Computed values

Q: What does r2SCAN meta-GGA give for the Ca-Cu-Al compound CaCu2Al3 in P6/mmm?
A: The σ_abs/V for a small spherical nanoparticle in water at λ = 400–700 nm is 15 μm²/μm³ and the σ_abs/V for a small spherical nanoparticle in water at λ = 700–1350 nm is 4.8 μm²/μm³.